First-principles data

orthorhombic Ge3 Lu2 Mn2 Si1 (space group #71) by PBE -> unit-cell volume 569.9 Å³, number of atoms in the cell 32, volume per atom 17.81 Å³
triclinic Ho2 O14 S2 Te2 Zn1 (space group #2) by r2SCAN -> unit-cell volume 282.2 Å³, number of atoms in the cell 21
tetragonal Ba4 Cu1 Zn1 (space group #123) by HSE06 -> unit-cell volume (6 atoms) 259.6 Å³
cubic Br6 Cs2 Tl1 Y1 (space group #225) by r²SCAN+rVV10 -> unit-cell volume 1626 Å³, number of atoms in the cell 40, volume per atom 40.66 Å³
tetragonal Au1 Pt1 (space group #123) by PBEsol -> unit-cell volume 31.89 Å³, number of atoms in the cell 2
tetragonal La1 P1 Pd2 Sb1 (space group #129) by PBEsol -> unit-cell volume 198.7 Å³, number of formula units Z 2
monoclinic Cd1 Hg2 Mg3 Te8 Zn2 (space group #5) by PET-OMat-S+D3(BJ) (machine-learned potential) -> unit-cell volume 1037 Å³, number of formula units Z 2, volume per atom 32.40 Å³
LiNiAl2 (space group Fm-3m) by PET-OMat-S (machine-learned potential) -> unit-cell volume 202.7 Å³, number of atoms in the cell 16